Computed values

- Ga₃B₂As₅ [R3m]: SevenNet-l3i5 (machine-learned potential) min. optical phonon freq. at Γ (imag. as negative) 41.95 cm⁻¹
- AlB₂N₂P [I-4m2]: vdW-DF2 min. optical phonon freq. at Γ (imag. as negative) 174.4 cm⁻¹
- AlTlZnS₄ [I-4]: PBEsol min. optical phonon freq. at Γ (imag. as negative) 73.92 cm⁻¹
- Hg₅Ir₂ [C2/m]: HSE06 min. optical phonon freq. at Γ (imag. as negative) 40.00 cm⁻¹